First-principles data

CaPbCl4 (P4/mmm) was studied in optB88-vdW, where its formation energy equals -2.0 eV atom⁻¹. Within r2SCAN+U, CoSO4 (Pnma) is found to have a Δa/a0 in percent at a ΔV/V0 of 1% of 0.11, a per cent change in b-axis length for a unit-cell volume change of 1 per cent of 0.45 and a percentage change in lattice constant c for a volume change of 1% of 0.44. Within r2SCAN, CaSr4O5 (I4/m) is found to have a m*_DOS (electrons) of 1.2 m₀, a 300 K effective density of conduction-band states NC of 3.2e+19 per cm³, an energy of the next conduction band above the lowest one of 0.78 eV, a hole effective mass mp* of 1.5 m₀, a mdh* of 4.5 m₀ and a hole effective density of states (Nv) at 300 K of 2.4e+20 per cm³. Within r2SCAN, TlSb(SO4)2 (P-3) is found to have an EFG Vzz (Tl) of 6.41 ×10²¹ V/m², a (Vxx − Vyy)/Vzz at the Tl site of 0.00, an EFG Vzz (Sb) of -1.36 ×10²¹ V/m², a (Vxx − Vyy)/Vzz at the Sb site of 0.00, a modulus of the antimony nuclear quadrupole coupling e²Qq/h of 17.9 MHz and a position of the highest-frequency peak in the antimony NQR spectrum of 5.37 MHz. PbCo2Ce2GeH2 (P4mm) was studied in PBEsol (remark: doubtful), where its electronic density of states near the Fermi level (within about 0.2 eV) equals 1.942 states/eV per atom. Within r2SCAN with spin–orbit coupling, holes in Sc2WO6 (P42/mnm) is found to have a largest ratio of power factor to scattering time at 300 K of 6.1 ×10¹⁰ W/(m K² s), a largest ratio of power factor to scattering time at 600 K of 16 ×10¹⁰ W/(m K² s) and a largest ratio of power factor to scattering time at 900 K of 25 ×10¹⁰ W/(m K² s). BiP5 (P2_1/m) was studied in r2SCAN+rVV10, where its ρ equals 4.64 g/cm³, its decomposition energy (negative if stable) equals 33 meV atom⁻¹, its crystal binding energy relative to isolated atoms equals 3.35 eV atom⁻¹ and its DOS at EF equals 0.03 per eV per atom. Au2AgNiBa8 (P2/m) was studied in r2SCAN, where its ρλ along the worst axis equals 52.8 ×10⁻¹⁶ Ω m². Within r2SCAN+U, VCaP2O7 (P-1) is found to have a TN of 4.4 K, a T_ord (mean field) of 38 K, a ΘCW of -32 K, a bandwidth of spin-wave excitations of 3.8 meV, a spin-wave velocity along the fastest direction of 1.4 km/s and a slowest magnon speed of 0.78 km/s. Within r2SCAN+rVV10, Bi4Rh (P4/nbm) (remark: metallic, and in good metals electrons carry most of the heat) is found to have a Pugh's ratio B/G of 4.09, a compressional wave velocity of 2.80 km/s, a transverse wave speed cT of 1.20 km/s, an average sound velocity of 1.36 km/s, a Debye temp. of 135 K and a κL,min of 0.32 W/mK. AuYBaTe3 (Cmcm) was studied in r2SCAN+rVV10 shifted to the HSE06 gap, where its refractive index at 589 nm for light polarized along a equals 3.45, its nb(589 nm) equals 3.43 and its refractive index along the c axis at 589 nm equals 3.54. Within r2SCAN, the (111) surface of Mn2Fe21B6 (Fm-3m) (ending in 3 Fe over 3 Fe and 3 B) is found to have a local magnetic moment of the topmost Fe atoms of 2.66 Bohr magnetons and a local magnetic moment of the topmost Mn atoms of 3.74 Bohr magnetons.